Computed values

crystal; space group; functional; result
BeCdTe₂; Pna2₁, No. 33; r2SCAN+rVV10; "spontaneous polarisation 51.1 μC/cm²; switching barrier upper bound 234 meV/atom; polar well depth upper bound 234 meV/atom; ideal switching field upper bound 40.1 MV/cm; non-polar reference's energy above the crystal 234 meV/atom"
Zn₅Ni₆Fe; Cmmm, No. 65; DFT-r2SCAN; "mean Bader charge (Fe) 0.46 e; mean Bader charge (Ni) -0.26 e; mean Bader charge (Zn) 0.22 e"